r²SCAN+rVV10 with HSE06 band edges run on Cu2BeSiTe4 (I-42m), vacant Si site, growth conditions most conducive to defect formation finished: charge-state +2 formation energy (EF at the VB maximum) = 2.66 eV, charge-state -4 formation energy (EF at the VB maximum) = 4.82 eV
r2SCAN meta-GGA run on ScFeGe (P-62m) finished: Vzz(Sc) = 0.52 ×10²¹ V/m², EFG asymmetry parameter η at the Sc site = 0.76, unsigned quadrupole coupling constant (QCC) of Sc = 2.77 MHz, max. NQR freq. (Sc) = 0.557 MHz, Vzz(Fe) = -2.90 ×10²¹ V/m², EFG asymmetry parameter η at the Fe site = 0.65